DFT results

compound & symmetry & theory & cell volume [Å³] & number of formula units Z \\
\hline
Ta$_{4}$Pt & Fmmm & MS1 & 340.2 & 4 \\